PbInI3 in Cmcm by DFT-HSE06 => cell volume 849.4 Å³, number of atoms in the cell 20
Al in P6/mmm by DFT-r2SCAN => volume of the unit cell (3 atoms) 49.47 Å³
TaRuNiCu in Pmmm by DFT-HSE06 => volume of the unit cell 52.65 Å³, number of formula units Z 1
RbMg4PAs2 in P4/mmm by DFT-HSE06 => volume of the conventional unit cell 203.6 Å³, number of formula units Z 1
In3GaN2Sb2 in Pm by DFT-PBEsol => unit cell volume 167.2 Å³, number of atoms in the cell 8
TaSnPtS6 in P3m1 by rev-vdW-DF2 => volume of the unit cell 183.4 Å³, number of formula units Z 1, volume per atom 20.38 Å³
AlTaCo6 in P4/mmm by DFT (LDA) => volume of the unit cell (8 atoms) 86.70 Å³, volume per atom 10.84 Å³
TiNi5 in Cmmm by EAM (force field) => unit cell volume (12 atoms) 140.7 Å³
BaSr3SSe3 in Pmmm by DFT-r2SCAN => unit-cell volume 252.2 Å³, number of formula units Z 1, volume per atom 31.53 Å³
MgGeAs2 in R-3m by r²SCAN+D3(BJ) => conventional cell volume (hexagonal axes, 12 atoms) 233.9 Å³
Ni6GeSi5 in Pmm2 by PET-OMat-S (machine-learned potential) (remark: doubtful: it relaxed to a cell whose proportions differ from the given one's by over 8%) => unit-cell volume 142.1 Å³, number of formula units Z 1, volume per atom 11.84 Å³
defect chalcopyrite HgGa2Se4 by DFT-PBEsol => unit cell volume (14 atoms) 354.8 Å³
ordered Al0.5Ga0.5P in Cm by PET-MAD-S 1.6 (machine-learned potential) => volume of the conventional unit cell 498.2 Å³, number of atoms in the cell 24
InCl3 in C2/m by DFT-PBEsol => unit cell volume (16 atoms) 459.4 Å³
Sr2ZnTaO6 in P21/c by DFT-r2SCAN => cell volume 252.0 Å³, number of atoms in the cell 20
Li2SnF6 in P-31m by PW91 => cell volume V 103.8 Å³, number of atoms in the cell 9, volume per atom 11.53 Å³